First-principles data

Calculations on Y3BeCrS7 (P63) with r2SCAN shifted to the HSE06 gap yield a refractive index for 589 nm light polarised normal to the c axis of 2.84 and a c-axis refractive index at 589 nm of 2.99.
With r2SCAN shifted to the HSE06 gap, we obtain for K₃LiPb₃O₈ (R3̄m, No. 166) a refractive index for 589 nm light polarised normal to the c axis of 2.12 and a c-axis refractive index at 589 nm of 1.97.
In experiments on Zr3N4 (phase not stated), the refractive index is 3.2. Calculations on o-zirconium(IV) nitride with r2SCAN shifted to the HSE06 gap yield a n (E ∥ a, λ = 589 nm) of 3.18, a b-axis refractive index at 589 nm of 3.30 and a c-axis refractive index at 589 nm of 3.44.
Calculations on RbNa3Li12Si4O16 (I4/m) with r2SCAN shifted to the HSE06 gap yield a refractive index for 589 nm light polarised normal to the c axis of 1.60 and a c-axis refractive index at 589 nm of 1.59.